First-principles data

Q: What does r2SCAN meta-GGA give for intermetallic NiMn (space group R-3m)?
A: The volume of the conventional unit cell (hexagonal axes, Z = 6) is 146.7 Å³.